Calculated properties

- Sb1 Te1 U2 (space group R-3m): r2SCAN+rVV10 B0 59 GPa
- AlAsSe3 (space group C2/m): MACE-MPA-0+D3(BJ) (machine-learned potential) B0 24 GPa
- Ca3SbBO3 (space group P63/mmc): r2SCAN B0 67 GPa
- Al1 As1 O1 Zn1 (space group Pca2_1): PBEsol B0 85 GPa
- Fe1 V5 (space group P4/mmm): HSE06 B0 228 GPa
- Ba2AlSbO6 (space group Fm-3m): r2SCAN B0 166 GPa
- Ga1 O1 Ti3 (space group Cmcm): r2SCAN B0 166 GPa
- B4 Ba2 O11 Sc2 (space group C2/c): r2SCAN B0 101 GPa